First-principles data

Within DFT-HSE06, Ca2LaRuO6 (P-1) (remark: doubtful; other calculations of this phase find no net moment) is found to have a net moment of 3.0 μB per formula unit.
Within DFT-r2SCAN, TaVPd10 (C2/m) (remark: another spin order may be lower) is found to have a net moment of 1.87 μB per formula unit.
Cd2TeF2 (P-3m1) was studied in r2SCAN+rVV10, where its net moment equals 0.00 μB per formula unit.
Y3O4 (P-3m1) was studied in r2SCAN+rVV10 (remark: the magnetic order is undecided), where its net moment equals 0.98 μB per formula unit.
Within DFT (LDA), LaCr2SiGeC (P4mm) (remark: another spin order may be lower) is found to have a net moment of 2.63 μB per formula unit.
W2MoB6 (Cmcm) was studied in DFT-r2SCAN, where its net moment equals 0.00 μB per formula unit.
Within DFT-r2SCAN, titanium orthosilicate (TiSiO4) (Pnma) is found to have a net moment of 0.00 μB per formula unit.
RhCo6Al (P-6m2) was studied in DFT-HSE06 (remark: another spin order may be lower), where its net moment equals 12.03 μB per formula unit.
Within DFT-r2SCAN, KPdSb (Cmcm) is found to have a net moment of 0.00 μB per formula unit.
Within EV93, FeZn6 (Fm-3m) (remark: other calculations of this phase find no net moment) is found to have a net moment of 1.22 μB per formula unit.
Within DFT-r2SCAN, NiPdSn2 (Pmc2_1) is found to have a net moment of 0.00 μB per formula unit.
Within DFT-HSE06, RuRhCoAl (P3m1) (remark: another spin order may be lower) is found to have a net moment of 3.33 μB per formula unit.